DFT results

beta-cristobalite silicon(IV) oxide (I$\bar{4}$2d), -1% strain applied along the [001] axis
functional: PBEsol
mean transverse normal strain: 0.322 %